Q: What does r2SCAN+rVV10 give for FeCo(110) with an Ir(110) overlayer?
A: The interface separation energy is 5.49 J/m^2, the shortest nearest-neighbour distance across the interface is 2.47 Å and the contact potential difference Φ(Ir) − Φ(FeCo) is -0.140 eV.

Q: What does r2SCAN+rVV10 give for a Sn(100) coating on MoO<sub>2</sub>(−101)?
A: The work of interfacial separation per unit area is 0.61 J/m^2, the min(W<sub>sep</sub>, 2γ_metal) is 0.61 J/m^2, the contact angle (CA) is 89 deg and the interfacial separation is 2.31 Å.

Q: What does r2SCAN+rVV10 give for P-31m InSiTe3(0001) on I4/mmm Ba2PbO4(112)?
A: The interface separation energy is 0.73 J/m^2, the shortest nearest-neighbour distance across the interface is 1.60 Å and the interface dipole Δ is 0.84 eV.

Q: What does r2SCAN+rVV10 give for ZnTe(100) with an ErAs(100) overlayer (remark: this method failed a lab check: work of separation)?
A: The interface separation energy is 0.64 J/m^2.

Q: What does r2SCAN+rVV10 give for Pm-3m BaNbO3(110) on Cmcm YSi(010)?
A: The interface separation energy is 1.61 J/m^2, the shortest nearest-neighbour distance across the interface is 2.14 Å and the contact potential difference Φ(BaNbO<sub>3</sub>) − Φ(YSi) is 0.52 eV.

Task: estimate the r2SCAN+rVV10 result for AgGaS<sub>2</sub>(110) with a Ta(100) overlayer (remark: this method failed a lab check: work of separation).
Answer: interface separation energy 3.24 J/m^2

Q: What does r2SCAN+rVV10 give for P63/mmc InSe(0001) on I222 Ag2BaSnSe4(010)?
A: The interface separation energy is 0.205 J/m^2, the shortest nearest-neighbour distance across the interface is 3.48 Å and the interface dipole Δ is -0.0683 eV.

Task: estimate the r2SCAN+rVV10 result for hexagonal ZnS(10-10) [4H polytype] with a MoB<sub>2</sub>(10-14) overlayer (remark: this method failed a lab check: work of separation).
Answer: interface separation energy 1.15 J/m^2